When trigonal Zr₂O (P3̄m1) is calculated with r²SCAN with the coupling to phonons, the Sommerfeld coefficient γ in r2SCAN is 2.64 mJ/(mol K²).
When rhombohedral VTl₃Na₃Cl₈ (R3̄m) is calculated with HSE06, the calculated least direct gap is 2.61 eV and the calculated band gap with spin-orbit coupling is 2.37 eV.
When rhombohedral ThB₂C (R3̄m) is calculated with r²SCAN, the states at Fermi level with spin-orbit coupling is 0.17 per eV per atom.
We ran r²SCAN+U on triclinic Ni₅OF₈ (P1̄) and found that its lead of parallel spins over the best other order is -16.9 meV per magnetic atom.
When cubic MgNd₂Se₄ (Fd3̄m) is calculated with r²SCAN+rVV10, the shear modulus is 19 GPa and the Young's modulus is 50 GPa.
We ran r²SCAN with HSE06 band edges on the O self-interstitial (Oᵢ) in trigonal CsK₂HoP₂O₈ (P3̄m1) (at the allowed chemical potentials that minimize its formation energy) and found that its formation energy with Fermi level in mid gap is 2.75 eV.
We ran r²SCAN+rVV10 on monoclinic Bi₂PtPdSr (P2₁/m) and found that its plasma frequency is 3.68 eV, its rms Fermi velocity is 5.41 ×10⁵ m/s, its resistivity times mean free path is 21.0 ×10⁻¹⁶ Ω m², its lowest plasma frequency is 2.32 eV, its highest plasma frequency is 4.28 eV and its resistivity times mean free path along best axis is 16.2 ×10⁻¹⁶ Ω m².
When orthorhombic Ni₃La₂Si (Fmmm) is calculated with r²SCAN, the unscreened plasma energy of free electrons is 2.24 eV, the least unscreened plasma energy over polarisations is 2.13 eV, the lowest plasmon is 12.87 eV, the plasmonic quality −ε1/ε2 at 633 nm is 0.47, the sunlight absorbed by an opaque piece is 38 % and the daylight through a 10 nm film is 27 %.
We ran r²SCAN on orthorhombic RhVGe (Pnma) and found that its nearest neighbours (Rh–Ge) is 2.44 Å and its nearest neighbours (V–Ge) is 2.65 Å.
When hexagonal AlGaBa (P6̄m2) is calculated with MACE-MPA-0 (machine-learned potential), the formation energy is -0.36 eV per atom.
We ran r²SCAN on orthorhombic Y₄GaCBi (Cmcm) and found that its calculated band gap is 0.00 eV.
When In3Sb (P63/mmc) is calculated with r²SCAN+rVV10, the quadrupole coupling size (Sb) is 87.0 MHz and the highest NQR line (Sb) is 26.1 MHz.
We ran r²SCAN and r²SCAN+rVV10 on tetragonal BeZnTe₂ (I4̄2d) and found that its highest polar longitudinal frequency is 465 cm-1.
When tetragonal Nb₅Se₄(110) grown on trigonal SrMg₂Sb₂(101̄1) is calculated with r²SCAN+rVV10, the shortest distance across is 2.78 Å and the interface dipole is 0.26 eV.
When the (21-30) surface of 10H-ZnS (P63mc) (ending in Zn3S3 over Zn4S4) is calculated with r²SCAN, the calculated gap at face is 1.84 eV.
When hexagonal Bi₃Zr₅S (P6₃/mcm) is calculated with r²SCAN, the quadrupole coupling size (S) is 3.76 MHz and the highest NQR line (S) is 1.88 MHz.